Simulation summary

With r2SCAN meta-GGA, we obtain for V$_{4}$Cr$_{3}$Ga intermetallic (P4/mmm, #123) a B$_{0}$ of 98 GPa. With DFT (PBEsol), we obtain for strontium indium tin oxide (SrIn$_{2}$SnO$_{6}$) (R3, #146) a volume per atom of 14 Å³ per atom. With r2SCAN+rVV10, we obtain for Cu2ZnSnTe3Se (Cm) an electronic DOS at the Fermi energy of 0.023 per eV per atom. Calculations on ScAlTeO$_{6}$ (P-31c, #163) with r2SCAN meta-GGA yield an electron effective mass in the ab plane of 1.3 m0 and an effective electron mass in the c direction of 1.2 m0. Calculations on Ni2SnBi (Pmmn) with r2SCAN meta-GGA yield an enthalpy of formation of -0.1 eV/atom. Calculations on ordered BaSn$_{0.5}$Ge$_{0.5}$ (Amm2, #38) with optB88-vdW yield a volume per atom of 38 Å³ per atom. Calculations on RhPt$_{4}$ intermetallic (I4/m, #87) with r2SCAN meta-GGA yield a closest Pt–Pt contact distance of 2.76 angstrom and a shortest Rh–Pt distance of 2.77 angstrom. With r2SCAN meta-GGA, we obtain for Mo$_{3}$Rh$_{5}$ intermetallic (Amm2, #38) an elastic stiffness C11 of 545 GPa, an elastic stiffness C12 of 175 GPa, an elastic stiffness C13 of 191 GPa, an elastic stiffness C22 of 518 GPa, an elastic stiffness C23 of 170 GPa and an elastic stiffness C33 of 486 GPa. With DFT-LDA, we obtain for C5FeO5 (C2/c) (+2% biaxial strain in the (001) plane, other dimensions held) an electron effective mass m* of 5.16 m0. With r2SCAN+rVV10, we obtain for C4H14MnN8O6 (P-1) a hull distance of 185 meV per atom, a cohesive energy of 4.25 eV/atom and a crystal density of 1.75 g/cc. Calculations on Ba$_{4}$GeP$_{4}$ (P-43n, #218) with r2SCAN+rVV10 yield an rms atomic displacement of barium per Cartesian direction at 0 K of 0.041 angstrom, an rms atomic displacement of germanium per Cartesian direction at 0 K of 0.041 angstrom and an rms atomic displacement of phosphorus per Cartesian direction at 0 K of 0.056 angstrom. With HSE06 hybrid DFT, we obtain for the 2p3/2 core orbital of copper in BaCuP$_{2}$O$_{7}$ (P-1, #2) a core-level binding energy referenced to the VBM of 928.98 eV. With HISS, we obtain for ZrCuGe (I4/mmm) a D(E) averaged from about 0.4 eV below to about 0.4 eV above E$_{F}$ of 0.232 states/eV per atom. With HSE06+D3, we obtain for Sn$_{11}$TeS$_{24}$ (R-3, #148) an enthalpy of formation of -0.5 eV/atom. With r2SCAN+SOC, we obtain for IrPt$_{5}$ intermetallic (C2/m, #12) a D(E) averaged from about 0.2 eV below to about 0.2 eV above E$_{F}$ of 1.411 states/eV per atom. Calculations on a P4$_{2}$/mnm SnO$_{2}$(101)/R-3m Sb$_{2}$Te$_{3}$(0001) junction with r2SCAN+rVV10 yield a work of separation (WoS) of 0.46 J m-2, a minimum distance across the interface d$_{min}$ of 2.81 angstrom and an interface dipole (ID) of 1.03 eV.